Calculated properties

* X2-Sc2SiO5 [C2/c], neutral Si interstitial, 32-atom cell: DFT (r2SCAN) maximum atomic displacement in the host lattice 0.720 angstrom
* NaK2I3 [Immm, No. 71]: r2SCAN shifted to the HSE06 gap with spin–orbit coupling refractive index n_a at 589 nm 1.80, refractive index for 589 nm light polarised parallel to the b-axis 1.81, refractive index along the c axis at 589 nm 1.81
* cubic MgS(100) covered by cubic ZnTe(110): r2SCAN+rVV10 W_sep 0.24 J m⁻², closest atomic contact across the interface 3.28 angstrom, interfacial dipole energy -0.13 eV
* cubic BaO(100) contacted by cubic Au(100): r2SCAN+rVV10 with HSE06 band edges (remark: this method failed a lab check: a barrier's change between two metals on one substrate) n-type barrier height 2.19 eV, p-type barrier height 1.04 eV